First-principles data

formula & space group & theory & result \\
\hline
CsKCd2F6 & P4/mmm & r2SCAN meta-GGA & V_zz(Cs) -0.197 ×10²¹ V/m²; electric field gradient asymmetry η at the cesium nucleus 0.00; magnitude of the Cs quadrupole coupling constant 0.016 MHz; max. NQR freq. (Cs) 0.003 MHz; V_zz(K) 0.086 ×10²¹ V/m²; electric field gradient asymmetry η at the potassium nucleus 0.00 \\
Cs2AgZnS5C5N5 & Pmn21 & r2SCAN meta-GGA & V_zz(Zn) 1.29 ×10²¹ V/m²; electric field gradient asymmetry η at the zinc nucleus 0.63; magnitude of the Zn quadrupole coupling constant 3.82 MHz; max. NQR freq. (Zn) 1.07 MHz \\
RuMg2B6 & Pbam & r2SCAN meta-GGA & V_zz(Ru) 5.21 ×10²¹ V/m²; electric field gradient asymmetry η at the ruthenium nucleus 0.58; magnitude of the Ru quadrupole coupling constant 58.0 MHz; max. NQR freq. (Ru) 16.4 MHz \\
CuCs2Br3 & C2/c & r2SCAN+rVV10 & V_zz(Cs) 5.42 ×10²¹ V/m²; electric field gradient asymmetry η at the cesium nucleus 0.14; magnitude of the Cs quadrupole coupling constant 0.450 MHz; max. NQR freq. (Cs) 0.096 MHz; V_zz(Cu) 10.9 ×10²¹ V/m²; electric field gradient asymmetry η at the copper nucleus 0.05 \\
Ir4LaCa & F-43m & r2SCAN meta-GGA & V_zz(Ca) 0.00 ×10²¹ V/m²; V_zz(La) 0.00 ×10²¹ V/m² \\
fairfieldite (Ca2Mn(PO4)2·2H2O) & - & r2SCAN+U & V_zz(Ca) 1.74 ×10²¹ V/m²; electric field gradient asymmetry η at the calcium nucleus 0.42; magnitude of the Ca quadrupole coupling constant 1.71 MHz; max. NQR freq. (Ca) 0.360 MHz; V_zz(Mn) -2.57 ×10²¹ V/m²; electric field gradient asymmetry η at the manganese nucleus 0.96 \\
NbCs2I4Cl2 & I4/mmm & r2SCAN+rVV10 & V_zz(Cl) 4.77 ×10²¹ V/m²; electric field gradient asymmetry η at the chlorine nucleus 0.00; magnitude of the Cl quadrupole coupling constant 9.41 MHz; max. NQR freq. (Cl) 4.71 MHz \\
MgTl2CsCl5 & Immm & r2SCAN+rVV10 & V_zz(Cs) 5.42 ×10²¹ V/m²; electric field gradient asymmetry η at the cesium nucleus 0.26; magnitude of the Cs quadrupole coupling constant 0.450 MHz; max. NQR freq. (Cs) 0.096 MHz; V_zz(Tl) -5.15 ×10²¹ V/m²; electric field gradient asymmetry η at the thallium nucleus 0.10 \\